DFT results

1. B1 hafnium mononitride: r2SCAN unit cell volume 91.82 Å³, number of atoms in the cell 8
2. Y6WO12 (#148): r2SCAN volume of the unit cell (hexagonal axes, Z = 3) 769.5 Å³
3. LiAg2Ge (#225): HSE06 cell volume (Z = 4) 260.4 Å³
4. W2RuCu (Cmmm): PBEsol conventional cell volume 112.5 Å³, number of atoms in the cell 8
5. Zr2TiNi2Si3 (#36): r2SCAN volume of the unit cell (32 atoms) 476.7 Å³
6. Ti2Ga2SnGe (#99): MACE-MPA-0 (machine-learned potential) cell volume 108.0 Å³, number of formula units Z 1
7. zircon-type ScVO4 (I41/amd): MACE-MPA-0 (machine-learned potential) volume of the conventional unit cell (24 atoms) 294.1 Å³
8. ZnSc2Au (#225): r2SCAN-L volume of the conventional unit cell 304.6 Å³, number of formula units Z 4
9. SrPd (#63): r2SCAN cell volume (Z = 4) 217.0 Å³
10. Cd2Zn2Hg2S3Se3 (P1): PBEsol unit-cell volume (12 atoms) 296.1 Å³
11. NaBaScBr6 (#163): r2SCAN+rVV10 unit cell volume 606.6 Å³, number of atoms in the cell 18
12. Sn4SeTe3 (#166): SevenNet-0 (machine-learned potential) unit-cell volume (hexagonal axes) 758.9 Å³, number of formula units Z 3